First-principles data

## GaMo<sub>4</sub>S<sub>8</sub> (F-43m)
revPBE+D3 results
conventional cell volume (52 atoms): 887.6 Å³

## Zr<sub>5</sub>TiZn<sub>2</sub>In<sub>4</sub> (I4/mmm)
PET-OMat-S (machine-learned potential) results
unit cell volume: 492.9 Å³
number of formula units Z: 2

## SiO2 (P6422)
GGA-PBE results
cell volume V (9 atoms): 125.5 Å³

## CoPt<sub>2</sub>Cu (P4/mmm)
EAM (force field) results
cell volume: 51.41 Å³
number of formula units Z: 1

## NbRhP (P-62m)
r2SCAN meta-GGA results
volume of the conventional unit cell: 128.5 Å³
number of atoms in the cell: 9

## MoRuSi (Pnma)
HSE06 hybrid DFT results
cell volume (12 atoms): 164.8 Å³

## ZnMn3Se4 (Pmn21)
r2SCAN meta-GGA results
cell volume V (16 atoms): 392.0 Å³

## MoReS<sub>2</sub>Te<sub>2</sub> (Imm2)
PET-OMAD-S (machine-learned potential) results
volume of the unit cell (24 atoms): 513.3 Å³

## Li<sub>2</sub>Mn<sub>2</sub>BiAs (P4/nmm)
r2SCAN+rVV10 results
volume of the conventional unit cell (Z = 2): 238.0 Å³

## auric chloride (P2<sub>1</sub>/c)
r2SCAN+D3(BJ) results
unit-cell volume (Z = 4): 414.1 Å³

## AgZrPd<sub>2</sub> (P6<sub>3</sub>/mmc)
r2SCAN+SOC results
unit-cell volume (8 atoms): 143.2 Å³

## CdMgO2 (Cmc21)
r2SCAN meta-GGA results
unit cell volume: 208.2 Å³
number of formula units Z: 4